1. β-silver gallate: PET-MAD-S 1.6 (machine-learned potential) unit cell volume 217.3 Å³, number of formula units Z 4
2. BaCa$_{2}$As$_{2}$ (barium calcium arsenide) (No. 164): r²SCAN unit cell volume (5 atoms) 164.7 Å³, volume per atom 32.94 Å³
3. Mg3PdAl3Ge2 (P-62m): r²SCAN unit cell volume 157.7 Å³, number of atoms in the cell 9, volume per atom 17.52 Å³
4. BaPtIn3 (I4mm): HSE unit cell volume 270.9 Å³, number of formula units Z 2
5. PNO$_{2}$H$_{6}$ (No. 12): optB88-vdW unit cell volume (20 atoms) 169.8 Å³
6. SiH3F (P21/c): r2SCAN+D4 unit cell volume (20 atoms) 247.4 Å³
7. Sn$_{2}$Ag$_{6}$Nb$_{3}$Ti$_{2}$Mg$_{4}$Li$_{3}$ (No. 123): r²SCAN unit cell volume (20 atoms) 355.0 Å³
8. NaAu$_{2}$N (sodium gold nitride) (No. 123): SevenNet-l3i5 (machine-learned potential) unit cell volume 84.98 Å³, number of formula units Z 1
9. Th-Tl compound Th$_{2}$Tl (No. 140): GGA-PBEsol unit cell volume 357.6 Å³, number of formula units Z 4
10. Li2SiO3 (Cmc21): r²SCAN unit cell volume 234.0 Å³, number of formula units Z 4
11. Y-Mg-Al compound YMgAl (No. 166): r²SCAN unit cell volume (hexagonal axes) 1227 Å³, number of atoms in the cell 54
12. rock-salt calcium monotelluride (No. 225): GGA-PBEsol unit cell volume (8 atoms) 250.0 Å³, volume per atom 31.25 Å³
13. NiRuP (nickel ruthenium phosphide) (No. 189): r²SCAN unit cell volume (9 atoms) 104.8 Å³
14. Ni-Ir-Sn compound NiIrSn$_{3}$ (No. 62): r²SCAN unit cell volume 395.0 Å³, number of formula units Z 4
15. CaNi$_{2}$P$_{4}$ (calcium nickel phosphide) (No. 70): r2SCAN+rVV10 unit cell volume 896.2 Å³, number of atoms in the cell 56
16. V-Bi compound V$_{3}$Bi$_{2}$ (No. 166): PET-MAD-S 1.6 (machine-learned potential) unit cell volume (hexagonal axes, 30 atoms) 581.8 Å³
17. CaInAlGe$_{2}$ (calcium indium aluminum germanide) (No. 156): GGA-PBEsol unit cell volume (Z = 1) 114.2 Å³
18. Co-Au-Cu-Sn compound CoAuCuSn$_{3}$ (No. 164): GGA-PBEsol unit cell volume 225.4 Å³, number of atoms in the cell 12
19. Co2GeWO7 (Cm): GGA-PBEsol unit cell volume (22 atoms) 272.7 Å³, volume per atom 12.40 Å³
20. Li$_{2}$SO$_{4}$·H$_{2}$O (No. 4): r²SCAN unit cell volume (20 atoms) 204.8 Å³
21. W$_{4}$Te$_{3}$S$_{5}$ (No. 6): r2SCAN+D3(BJ) unit cell volume 256.6 Å³, number of formula units Z 1
22. α-mercury(II) iodide: PET-OMat-S+D3(BJ) (machine-learned potential) unit cell volume 240.5 Å³, number of formula units Z 2
23. MgCdSe$_{2}$ (magnesium cadmium selenide) (No. 156): GGA-PBE unit cell volume (4 atoms) 113.3 Å³, volume per atom 28.33 Å³
24. 2H-aluminium nitride: RPBE unit cell volume (4 atoms) 43.00 Å³, volume per atom 10.75 Å³